Simulation summary

Formula	Symmetry	Theory	Root-mean-square Fermi velocity [×10⁶ m/s]	Logarithmic moment ωln of the Eliashberg function [meV]	λ-weighted rms phonon frequency √⟨ω²⟩ [meV]	EPC constant λ × second moment of the phonon energy ⟨ω²⟩ [meV²]	Energy below which phonons contribute 50% of the EPC constant λ [meV]	Maximum phonon energy [meV]
orthorhombic Zr3AlN	Cmcm, orthorhombic	r2SCAN meta-GGA	0.42	23	28	300	21	63